First-principles data

Formula, Space group, Theory, Result
EuBeH4, Pnma, DFT-HSE06, theoretical least direct gap 1.87 eV
NaBaAsF6, P312, DFT-HSE06, theoretical least direct gap 5.94 eV; theoretical band gap with spin-orbit coupling 5.88 eV
rhombohedral CdTiO3, -, DFT-r2SCAN, electron Frohlich coupling 3.10; electron polaron binding 247 meV; electron polaron mass 5.1 m_e; mean longitudinal polar phonon 75 meV
ZrAuGaAl, Pmmm, DFT-r2SCAN, field gradient Vzz (Zr) -1.36 ×10²¹ V/m²; field gradient's asymmetry (Zr) 0.54; quadrupole coupling size (Zr) 5.78 MHz; highest NQR line (Zr) 1.65 MHz; field gradient Vzz (Ga) 9.54 ×10²¹ V/m²; field gradient's asymmetry (Ga) 0.19